At the r2SCAN level, ScTiNbAu (P4mm) (remark: doubtful) shows an avg. Fermi velocity v_F of 3.143 10⁵ m/s.
At the PBEsol level, Sn2GeSi (Cm) (remark: doubtful) shows an avg. Fermi velocity v_F of 8.420 10⁵ m/s.